Computed values

Rb$_2$YUTe$_4$ [P2/m]
functional: HSE06
theoretical band gap: 1.3 eV

Cd3ZnO4 [Cmmm]
functional: r2SCAN + SOC
remark: The undoped crystal's own electrons and holes change the coefficient by 10 μV/K or more up to 10¹⁹ per cm³ at 300 K, up to 10²⁰ at 600 K and up to 10²⁰ at 900 K, and the second set's often at heavier doping and lower temperature too. Those values, of which some even have their sign reversed, hang on the gap, and on giving electrons and holes the same relaxation time. r2SCAN usually makes a gap too narrow. HSE06 gives these bands a gap of 0.92 eV
undoped Seebeck coefficient (c, 300 K): -153 μV/K
undoped Seebeck coefficient (c, 600 K): -76 μV/K
undoped Seebeck coefficient (c, 900 K): -50 μV/K